First-principles data

With r²SCAN+U, we obtain for Ag4NiMnAl2O8 (space group P2/m) a cell volume V (Z = 1) of 181.9 Å³.

With DFT (r2SCAN), we obtain for Pt₂SnSi (space group Pmn2₁, orthorhombic) a cell volume V of 138.2 Å³, a number of atoms in the cell of 8 and a volume per atom of 17.27 Å³.

With PBEsol+D3(BJ), we obtain for hexagonal cadmium monosulfide a cell volume V (4 atoms) of 96.52 Å³.

With DFT (LDA), we obtain for Ga₃AlP₃Sb (space group R3m, rhombohedral) a cell volume V (hexagonal axes) of 520.8 Å³ and a number of formula units Z of 3.